| formula | space group | case | theory | remark | result |
|---|---|---|---|---|---|
| sodalite-type Al6Ca4O13 | - | - | r2SCAN meta-GGA | signs depend on the cell's orientation | electronic contribution to the electro-optic coefficient r41 0.15 pm/V |
| Ti4AlBi2 | I4/mcm | - | r2SCAN meta-GGA | - | elastic shear modulus 51.3 GPa; Young modulus 128 GPa; Poisson ratio 0.25; crystal density 7.40 g/cm³; K 83.2 GPa; universal anisotropy index A^U 0.04 |
| Cd2HgZnTe4 | Cm | - | DFT (PBEsol) | - | reciprocal of the direction-averaged inverse hole effective mass 0.081 mₑ; Voigt–Reuss–Hill shear modulus 15.93 GPa; polycrystalline Young's modulus (Hill) 42.58 GPa; νH 0.336; polycrystalline longitudinal sound velocity 3.181 km s⁻¹ |
| FrLaS2 | P63/mmc, No. 194 | using the FrLuS2 cell parameters | HSEsol | - | calculated energy band gap 2.82 eV |
| F2V | P42/mnm, No. 136 | - | r²SCAN+U | - | phonon cut-off frequency ν_max 558 cm^-1; frequency of the highest longitudinal optical (LO) mode at the Γ point 558 cm^-1; average phonon wavenumber 289 cm^-1; Debye temperature θD from the average phonon frequency 555 K; largest gap in the phonon spectrum 0 cm^-1; E_ZPE 53.8 meV/atom |
| PtSe | P42/mmc, No. 131 | - | r²SCAN with spin–orbit coupling | The undoped crystal's own electrons and holes change the coefficient by 10 μV/K or more up to 10¹⁸ per cm³ at 300 K, up to 10¹⁹ at 600 K and up to 10²⁰ at 900 K, and the second set's often at heavier doping and lower temperature too. Those values hang on the gap, and on giving electrons and holes the same relaxation time. r2SCAN usually makes a gap too narrow. HSE06 gives these bands a gap of 1.07 eV | Seebeck tensor component Saa at 300 K without doping -26 uV/K; Seebeck tensor component Saa at 600 K without doping 13 uV/K; Seebeck tensor component Saa at 900 K without doping 12 uV/K; intrinsic c-axis thermopower at 300 K 240 uV/K; intrinsic c-axis thermopower at 600 K 108 uV/K; intrinsic c-axis thermopower at 900 K 48 uV/K |
| PaPu3Se8Tl3 | R-3m, No. 166 | - | r²SCAN+rVV10 | - | density-of-states mass of conduction electrons 15 mₑ; Nc at 300 K 1.5e+21 cm^-3; energy of the next same-spin conduction band above the lowest conduction band 0.01 eV; effective mass of holes 37 mₑ; hole density-of-states effective mass 8.7 mₑ; effective valence band density of states (300 K) 6.4e+20 cm^-3 |
| CuGeZr4 | P4/mcc, No. 124 | - | r2SCAN meta-GGA | - | real part of the dielectric function at 633 nm -2.2; imaginary part of the relative permittivity at 633 nm 19 |
| Ca3PdSr | Pm-3m, No. 221 | - | r2SCAN meta-GGA | - | first-neighbor distance r(Ca–Pd) 2.88 angstrom; first-neighbor distance r(Sr–Ca) 4.07 angstrom |
| CaLaPtRh | Amm2, No. 38 | - | r2SCAN meta-GGA | - | CIELAB lightness L* 78; a* value 0.00; yellowness (b*) 1; C* (CIELAB color) 1 |
| CdRuNi2C | P4/mmm | - | r2SCAN meta-GGA | - | volume 12.0 Å3/atom |
| LiO4ScTi | Imma, No. 74 | - | r²SCAN shifted to the HSE06 gap | - | refractive index for 589 nm light polarised parallel to the a-axis 2.11; refractive index nb at 589 nm 2.02; real part of the refractive index for E ∥ c at 589 nm 2.10 |
| P2PdS6 | C2, No. 5 | - | r²SCAN+rVV10 | - | pressure derivative of the band gap -30.8 meV/GPa; calculated slope of Eg versus the natural logarithm of volume 0.76 eV; calculated hydrostatic deformation potential of the lowest direct gap (dE/d ln V) 0.31 eV; K 24.8 GPa |
| FeLaO4Sr | I4mm, No. 107 | - | r²SCAN+U and HSE06 | signs depend on the cell's orientation | piezoelectric constant e15 0.61 C/m²; piezoelectric constant e31 0.66 C/m²; piezoelectric constant e33 -1.46 C/m² |
| Al2Ir3Ti3 | R3m, No. 160 | - | r2SCAN meta-GGA | - | K/μ 1.78; longitudinal wave velocity 5.75 km s⁻¹; transverse speed of sound 3.26 km s⁻¹; vm 3.62 km s⁻¹; Debye temperature 442 K; minimum lattice thermal conductivity κ_min 1.1 W/mK |
| diopside-type CaGe2MgO6 | - | T/K = 600 | r2SCAN meta-GGA | - | phonon frequency below which 50% of the heat is carried for a grain size of 100 nm 86 cm^-1; phonon frequency below which 90% of the heat is carried for a grain size of 100 nm 284 cm^-1 |